First-principles data

PBEsol+DMFT predicts that rhombohedral Ru2Ag2Co in R3m has a Sommerfeld coefficient γ of 24.990 mJ/(mol K²). PBEsol+DMFT predicts that tetragonal LaTiPt2Zn in I-4m2 has a Sommerfeld coefficient γ of 16.865 mJ/(mol K²). PBEsol+DMFT gives orthorhombic WCo5 in Cmmm a Sommerfeld coefficient γ of 34.044 mJ/(mol K²). PBEsol+DMFT predicts that tetragonal LaNiPdAs2 in I-4m2 ((110) plane strained biaxially by +1.5%, remaining dimensions unchanged) has a Sommerfeld coefficient γ of 5.225 mJ/(mol K²). PBEsol+DMFT gives RuCo2Ni2Al5 in Cm a Sommerfeld coefficient γ of 33.64 mJ/(mol K²). PBEsol+DMFT predicts that tetragonal Fe5Ga2Si in I4/mmm has a Sommerfeld coefficient γ of 58.272 mJ/(mol K²). PBEsol+DMFT gives tetragonal SrNiSiN in P4/nmm a Sommerfeld coefficient γ of 3.124 mJ/(mol K²). PBEsol+DMFT gives rhombohedral FeIr3 in R-3m a Sommerfeld coefficient γ of 18.664 mJ/(mol K²).